First-principles data

With PBEsol+DMFT, we obtain for As2 Cr1 (space group C2/m, #12) (+1.5% uniaxial strain along [001]) a Sommerfeld coefficient γ of 4.449 mJ/(mol K²).

With r2SCAN+rVV10, we obtain for Ag1 Ba3 Bi6 Se13 (space group P2₁/m, #11) an energy above the ground-state hull of 20 meV/atom, an atomisation energy per atom of 3.56 eV/atom, a N(E_F) of 0.23 per eV per atom, a bare Sommerfeld coefficient of 12.4 mJ/(mol K²), a ρ_calc of 6.92 g/cm3 and a ΔH_f (incl. SOC) of -0.871 eV/atom.

Calculations on Al–B–O glass (20.4 at.% Al, 19.6 at.% B and 60 at.% O) with r2SCAN+rVV10 (remark: a learned potential made the glass) yield a vibrational entropy at 300 K of 1.54 k_B per atom and a zero-point energy of 110 meV/atom.

With r2SCAN, we obtain for Ag8 Al3 (space group C2/m, #12) an energy above the ground-state hull of 28 meV/atom, an atomisation energy per atom of 3.10 eV/atom, a N(E_F) of 0.27 per eV per atom, a bare Sommerfeld coefficient of 7.0 mJ/(mol K²) and a ρ_calc of 8.60 g/cm3.

With PBEsol+DMFT, we obtain for the (110) surface of RhCoZnSn (space group F-43m) (4.3 Å film) a Sommerfeld coefficient γ of 59.96 mJ/(mol K²).

With r2SCAN, we obtain for ordered Sc₀.₅In₀.₅N (space group P3̄m1, #164) a min. optical phonon freq. at Γ (imag. as negative) of 79.30 1/cm, an average linear CTE at 300 K of 9.009 ×10⁻⁶ K⁻¹, a mode-averaged Grüneisen parameter at T = 300 K of 1.953, a C_p(300 K) of 40.68 J/(mol K) and a S at 298.15 K of 40.82 J/(mol K).

With r2SCAN, we obtain for Ni1 Se2 V1 (space group P2₁/m, #11) an energy above the ground-state hull of 70 meV/atom, an atomisation energy per atom of 4.26 eV/atom, a N(E_F) of 0.60 per eV per atom, a bare Sommerfeld coefficient of 5.68 mJ/(mol K²) and a ρ_calc of 6.06 g/cm3.

Calculations on Cu1 Ga1 S1 Se1 (space group Cc, #9) with PET-OMAD-S (machine-learned potential) yield an average linear CTE at 300 K of 8.051 ×10⁻⁶ K⁻¹, a mode-averaged Grüneisen parameter at T = 300 K of 0.931, a C_p(300 K) of 92.92 J/(mol K) and a S at 298.15 K of 134.12 J/(mol K).

Calculations on Cs1 F4 Ti1 (space group P4/nmm, #129) with r2SCAN+U yield a 50 K vibrational entropy of 27.0 J/(mol K), a 100 K vibrational entropy of 69.0 J/(mol K), a 200 K vibrational entropy of 136.2 J/(mol K), a 298 K vibrational entropy of 185.4 J/(mol K), a 600 K vibrational entropy of 282.0 J/(mol K) and a 1000 K vibrational entropy of 356.4 J/(mol K).

With r2SCAN, we obtain for B1 Ni3 Zn1 (space group Pmma, #51) an energy above the ground-state hull of 81 meV/atom, an atomisation energy per atom of 4.52 eV/atom, a N(E_F) of 0.40 per eV per atom, a bare Sommerfeld coefficient of 4.75 mJ/(mol K²) and a ρ_calc of 8.46 g/cm3.

Calculations on Ca2 Ir1 Ni3 Sb4 (space group P4̄m2, #115) with r2SCAN yield an energy above the ground-state hull of 57 meV/atom, an atomisation energy per atom of 4.06 eV/atom, a N(E_F) of 0.64 per eV per atom, a bare Sommerfeld coefficient of 15.0 mJ/(mol K²), a ρ_calc of 7.74 g/cm3 and a ΔH_f (incl. SOC) of -0.515 eV/atom.

Calculations on Ni1 Rh1 Sc6 (space group I4/mmm, #139) with r2SCAN yield an energy above the ground-state hull of 72 meV/atom, an atomisation energy per atom of 4.62 eV/atom, a N(E_F) of 0.75 per eV per atom, a bare Sommerfeld coefficient of 14.08 mJ/(mol K²) and a ρ_calc of 4.32 g/cm3.

With r2SCAN, we obtain for Co1 Ru2 Sc3 (space group P4/mmm, #123) an energy above the ground-state hull of 10 meV/atom, an atomisation energy per atom of 5.38 eV/atom, a N(E_F) of 0.54 per eV per atom, a bare Sommerfeld coefficient of 7.62 mJ/(mol K²) and a ρ_calc of 6.82 g/cm3.

Calculations on CsLiN2H4S2O6 (space group P-1) with r2SCAN yield a constant-volume heat capacity (Cv, 50 K) of 70 J/(mol K), a constant-volume heat capacity (Cv, 100 K) of 112 J/(mol K), a constant-volume heat capacity (Cv, 200 K) of 173 J/(mol K), a constant-volume heat capacity (Cv, 298 K) of 219 J/(mol K), a constant-volume heat capacity (Cv, 600 K) of 301 J/(mol K) and a constant-volume heat capacity (Cv, 1000 K) of 342 J/(mol K).

With r2SCAN+rVV10, we obtain for Cu1 K3 S2 (space group R3̄c, #167) a constant-volume heat capacity (Cv, 50 K) of 60.0 J/(mol K), a constant-volume heat capacity (Cv, 100 K) of 106.2 J/(mol K), a constant-volume heat capacity (Cv, 200 K) of 133.8 J/(mol K), a constant-volume heat capacity (Cv, 298 K) of 141.6 J/(mol K), a constant-volume heat capacity (Cv, 600 K) of 147.6 J/(mol K) and a constant-volume heat capacity (Cv, 1000 K) of 148.8 J/(mol K).

With r2SCAN, we obtain for As4 Hf2 Ni2 Rh2 Ti1 (space group Pm, #6) a constant-volume heat capacity (Cv, 50 K) of 75 J/(mol K), a constant-volume heat capacity (Cv, 100 K) of 173 J/(mol K), a constant-volume heat capacity (Cv, 200 K) of 240 J/(mol K), a constant-volume heat capacity (Cv, 298 K) of 257 J/(mol K), a constant-volume heat capacity (Cv, 600 K) of 271 J/(mol K) and a constant-volume heat capacity (Cv, 1000 K) of 273 J/(mol K).